DFT results

r2SCAN run on BaIrF6 [R-3], (14-50) surface, ending in F (out of BaIrF2) over half a plane of F, half a plane of F, BaIrF (out of BaIrF2) and 2 F finished: moment within spheres of topmost atoms (Ir) = 0.54 μB
r2SCAN+U run on (01-12)-oriented rhombohedral Sr3CaMnO6 surface [R-3c], outermost layer a half layer of SrCa, subsurface O finished: moment within spheres of topmost atoms (Mn) = 2.61 μB